Hf6N (#162)
functional: r2SCAN meta-GGA
elongation of the Wulff shape: 1.12
equilibrium crystal shape (ECS) flatness: 1
proportion of the equilibrium particle surface occupied by the dominant facet type: 29 %
area-averaged γ of the equilibrium crystal shape (ECS): 2.077 J/m²
formation energy ΔEf for a 5 nm crystallite: -0.280 eV/atom
sphericity of the Wulff shape: 0.95

ThSiS (#139)
functional: r2SCAN+rVV10
elongation of the Wulff shape: 1
equilibrium crystal shape (ECS) flatness: 1.68
proportion of the equilibrium particle surface occupied by the dominant facet type: 43 %
area-averaged γ of the equilibrium crystal shape (ECS): 1.06 J/m²
formation energy ΔEf for a 5 nm crystallite: -1.327 eV/atom
sphericity of the Wulff shape: 0.88

HgSbAs (#160)
functional: r2SCAN+rVV10
remark: with most of the surface rearranged
elongation of the Wulff shape: 1
equilibrium crystal shape (ECS) flatness: 1.65
proportion of the equilibrium particle surface occupied by the dominant facet type: 34 %
area-averaged γ of the equilibrium crystal shape (ECS): 0.34 J/m²
formation energy ΔEf for a 5 nm crystallite: 0.150 eV/atom

In5SnSb3Te (P1)
functional: r2SCAN+rVV10
elongation of the Wulff shape: 1.063
equilibrium crystal shape (ECS) flatness: 1.02
area-averaged γ of the equilibrium crystal shape (ECS): 0.56 J/m²
formation energy ΔEf for a 5 nm crystallite: -0.041 eV/atom
sphericity of the Wulff shape: 0.94